{"formula": "Cd2SSe2Zn", "sg": "Cmc21", "xc": "r2SCAN+rVV10", "Cd rms displacement from equilibrium along a, ⟨u_a²⟩^(1/2), at 298 K [Å]": 0.131, "r.m.s. amplitude of vibration of cadmium parallel to the b axis at 298 K [Å]": 0.136, "u_rms,∥c(Cd, 298 K) [Å]": 0.143, "Zn rms displacement from equilibrium along a, ⟨u_a²⟩^(1/2), at 298 K [Å]": 0.124, "r.m.s. amplitude of vibration of zinc parallel to the b axis at 298 K [Å]": 0.119, "u_rms,∥c(Zn, 298 K) [Å]": 0.121}
{"formula": "CdMgSe2", "sg": "Pmc21", "xc": "r2SCAN+rVV10", "Mg rms displacement from equilibrium along a, ⟨u_a²⟩^(1/2), at 298 K [Å]": 0.136, "r.m.s. amplitude of vibration of magnesium parallel to the b axis at 298 K [Å]": 0.138, "u_rms,∥c(Mg, 298 K) [Å]": 0.140, "Cd rms displacement from equilibrium along a, ⟨u_a²⟩^(1/2), at 298 K [Å]": 0.144, "r.m.s. amplitude of vibration of cadmium parallel to the b axis at 298 K [Å]": 0.149, "u_rms,∥c(Cd, 298 K) [Å]": 0.150}
{"formula": "bridgmanite (MgO3Si)", "sg": "Pnma", "xc": "r2SCAN", "O rms displacement from equilibrium along a, ⟨u_a²⟩^(1/2), at 298 K [Å]": 0.059, "r.m.s. amplitude of vibration of oxygen parallel to the b axis at 298 K [Å]": 0.060, "u_rms,∥c(O, 298 K) [Å]": 0.059}
{"formula": "Cs2NiP2S6", "sg": "P21/c", "xc": "r2SCAN+rVV10", "Cs rms displacement from equilibrium along a, ⟨u_a²⟩^(1/2), at 298 K [Å]": 0.167, "r.m.s. amplitude of vibration of cesium parallel to the b axis at 298 K [Å]": 0.147, "u_rms,∥c(Cs, 298 K) [Å]": 0.156, "Ni rms displacement from equilibrium along a, ⟨u_a²⟩^(1/2), at 298 K [Å]": 0.109, "r.m.s. amplitude of vibration of nickel parallel to the b axis at 298 K [Å]": 0.128, "u_rms,∥c(Ni, 298 K) [Å]": 0.121}
{"formula": "BeSb2Si", "sg": "I-42d", "xc": "r2SCAN+rVV10", "u_rms,∥c(Be, 298 K) [Å]": 0.100, "u_rms,⊥c(Be, 298 K) [Å]": 0.101, "u_rms,∥c(Si, 298 K) [Å]": 0.088, "u_rms,⊥c(Si, 298 K) [Å]": 0.089, "u_rms,∥c(Sb, 298 K) [Å]": 0.086, "u_rms,⊥c(Sb, 298 K) [Å]": 0.087}
{"formula": "InO", "sg": "I4/mmm", "xc": "r2SCAN", "u_rms,∥c(In, 298 K) [Å]": 0.079, "u_rms,⊥c(In, 298 K) [Å]": 0.092, "u_rms,∥c(O, 298 K) [Å]": 0.106, "u_rms,⊥c(O, 298 K) [Å]": 0.089}
{"formula": "IrLaO6Rh", "sg": "P-31c", "xc": "r2SCAN", "u_rms,∥c(O, 298 K) [Å]": 0.104, "u_rms,⊥c(O, 298 K) [Å]": 0.091}
{"formula": "Ba3OTe2", "sg": "Pnma", "xc": "r2SCAN+rVV10", "Ba rms displacement from equilibrium along a, ⟨u_a²⟩^(1/2), at 298 K [Å]": 0.114, "r.m.s. amplitude of vibration of barium parallel to the b axis at 298 K [Å]": 0.111, "u_rms,∥c(Ba, 298 K) [Å]": 0.111, "O rms displacement from equilibrium along a, ⟨u_a²⟩^(1/2), at 298 K [Å]": 0.116, "r.m.s. amplitude of vibration of oxygen parallel to the b axis at 298 K [Å]": 0.121, "u_rms,∥c(O, 298 K) [Å]": 0.115}
{"formula": "Cu2F6Ga", "sg": "Pnnm", "xc": "r2SCAN", "Cu rms displacement from equilibrium along a, ⟨u_a²⟩^(1/2), at 298 K [Å]": 0.127, "r.m.s. amplitude of vibration of copper parallel to the b axis at 298 K [Å]": 0.115, "u_rms,∥c(Cu, 298 K) [Å]": 0.097, "Ga rms displacement from equilibrium along a, ⟨u_a²⟩^(1/2), at 298 K [Å]": 0.114, "r.m.s. amplitude of vibration of gallium parallel to the b axis at 298 K [Å]": 0.090, "u_rms,∥c(Ga, 298 K) [Å]": 0.090}
{"formula": "Gd2NBr3", "sg": "P-1", "xc": "r2SCAN+rVV10", "Br rms displacement from equilibrium along a, ⟨u_a²⟩^(1/2), at 298 K [Å]": 0.143, "r.m.s. amplitude of vibration of bromine parallel to the b axis at 298 K [Å]": 0.121, "u_rms,∥c(Br, 298 K) [Å]": 0.129}
{"formula": "AsInO3", "sg": "R3m", "xc": "r2SCAN", "u_rms,∥c(In, 298 K) [Å]": 0.088, "u_rms,⊥c(In, 298 K) [Å]": 0.084, "u_rms,∥c(As, 298 K) [Å]": 0.087, "u_rms,⊥c(As, 298 K) [Å]": 0.102, "u_rms,∥c(O, 298 K) [Å]": 0.103, "u_rms,⊥c(O, 298 K) [Å]": 0.117}
{"formula": "Sr2AlGeP", "sg": "P21/m", "xc": "r2SCAN+rVV10", "Sr rms displacement from equilibrium along a, ⟨u_a²⟩^(1/2), at 298 K [Å]": 0.122, "r.m.s. amplitude of vibration of strontium parallel to the b axis at 298 K [Å]": 0.102, "u_rms,∥c(Sr, 298 K) [Å]": 0.107, "Al rms displacement from equilibrium along a, ⟨u_a²⟩^(1/2), at 298 K [Å]": 0.099, "r.m.s. amplitude of vibration of aluminum parallel to the b axis at 298 K [Å]": 0.104, "u_rms,∥c(Al, 298 K) [Å]": 0.115}